crystal  space group  case  method  remark  result
tetragonal Co<sub>3</sub>Ni<sub>2</sub>  P4/mmm  -  DFT-r2SCAN  -  C11 441 GPa; C12 58.4 GPa; C13 161 GPa; C33 331 GPa; C44 142 GPa; C66 29.3 GPa
cubic CoRuAl<sub>2</sub>  Fm-3m  -  DFT-r2SCAN  -  unscreened plasma frequency 5.21 eV; square root of the mean-square Fermi velocity 6.90 ×10⁵ m/s; electrical resistivity times electron MFP 12.9 ×10⁻¹⁶ Ω m²
AgTaO3  R-3c  interstitial H  DFT-HSE06  -  (+1/0) thermodynamic transition level above the valence band edge 3.37 eV; (+1/0) thermodynamic transition level below the conduction band edge 0.00 eV
SrPd2Bi  R-3m  Mg substituting for Bi, 1 in 8  DFT-PBEsol  doubtful  electronic DOS in a window of about ±0.4 eV centered on the Fermi energy 0.454 states/eV per atom